Task: estimate the PBEsol+DMFT result for Hf5MoCo4 (P4/mmm) (+3% shear strain between [100] and [001]).
Answer: linear specific heat coefficient γ 42.98 mJ/(mol K²)